ZrTa2Si6 (C222)
functional: DFT-PBE
unit-cell volume: 275.1 Å³
number of atoms in the cell: 18

Sr2ZnN2 (I4/mmm)
functional: DFT (r2SCAN)
unit cell volume: 189.6 Å³
number of atoms in the cell: 10
volume per atom: 18.96 Å³

Mn12Re12W5 (R3m)
functional: DFT-PBE
conventional cell volume (hexagonal axes): 1208 Å³
number of atoms in the cell: 87

CSi3 (Fmm2)
functional: PET-OMat-S (machine-learned potential)
cell volume V: 250.2 Å³
number of atoms in the cell: 16

CdCs2Cl2Br2 (I4/mmm)
functional: hybrid DFT (HSE06)
cell volume: 513.7 Å³
number of formula units Z: 2

LaCa3P3 (R3c)
functional: r²SCANh
volume of the conventional unit cell (hexagonal axes, Z = 6): 1040 Å³

TiFeBiCaO6 (R3)
functional: r²SCAN+U
conventional cell volume (hexagonal axes): 360.3 Å³
number of atoms in the cell: 30

Cu2GaAlTe4 (I-4)
functional: HSEsol
unit cell volume (16 atoms): 428.0 Å³

spinel Co3O4
functional: r²SCAN+U, at 300 K with vibrations
conventional cell volume (Z = 8): 535.4 Å³

Ga3MgBa (I-4m2)
functional: DFT (r2SCAN)
cell volume V (Z = 2): 236.7 Å³

AlGa4InN6 (Cm)
functional: DFT-PBE
unit cell volume: 292.8 Å³
number of formula units Z: 2
volume per atom: 12.20 Å³

AgRu2W (Cmcm)
functional: HSEsol
cell volume V: 229.7 Å³
number of formula units Z: 4

Mo2NbCN2 (P-6m2)
functional: DFT-PBEsol
unit cell volume (6 atoms): 61.31 Å³

FeCuCs2Br6 (I4/mmm)
functional: r²SCAN+rVV10
cell volume V (20 atoms): 575.2 Å³

vulcanite CuTe (Pmmn)
functional: optB88-vdW
unit cell volume (4 atoms): 93.84 Å³
volume per atom: 23.46 Å³

Zr2TiAu (P4/mmm)
functional: DFT-PBEsol
unit cell volume: 77.48 Å³
number of formula units Z: 1